Computed values

Crystal  Space group  Theory  Result
B3 BeSe  -  PET-OMat-S (machine-learned potential)  unit cell volume 139.0 Å³; number of formula units Z 4
SrGaTaSe5  No. 15  PBEsol  unit cell volume (32 atoms) 831.3 Å³; volume per atom 25.98 Å³
Ti5In2Bi  I4/mmm  PBEsol  unit cell volume (16 atoms) 292.2 Å³; volume per atom 18.26 Å³
RbNaSiF6  No. 131  r2SCAN  unit cell volume 265.1 Å³; number of atoms in the cell 18
HfGeSiS6  No. 3  PBE  unit cell volume (9 atoms) 293.8 Å³; volume per atom 32.65 Å³
Sr2CrO3  No. 71  r2SCAN  unit cell volume 177.2 Å³; number of formula units Z 2
Pb2FeRuO6  I4mm  HSE06  unit cell volume (20 atoms) 260.4 Å³
PbHgS2  No. 156  rVV10  unit cell volume 125.2 Å³; number of atoms in the cell 4; volume per atom 31.29 Å³
GePtO4  Cmmm  BEEF-vdW  unit cell volume 127.6 Å³; number of formula units Z 2
Rb2CoF6  No. 225  r2SCAN+U  unit cell volume (36 atoms) 597.6 Å³; volume per atom 16.60 Å³
RbLiBaF4  Cmcm  r2SCAN  unit cell volume 439.9 Å³; number of atoms in the cell 28
Li2PdH  No. 156  r2SCAN  unit cell volume 46.28 Å³; number of formula units Z 1
Fe2CuPdTe8  No. 12  MACE-MPA-0 (machine-learned potential)  unit cell volume (Z = 2) 601.8 Å³; volume per atom 25.08 Å³
PdAuHg  P4mm  r2SCAN  unit cell volume (6 atoms) 105.5 Å³; volume per atom 17.58 Å³
Cs2HgSiTe4  No. 2  r2SCAN+rVV10  unit cell volume (Z = 2) 649.4 Å³
CuScW2O8  C2/c  PBEsol  unit cell volume (Z = 4) 539.3 Å³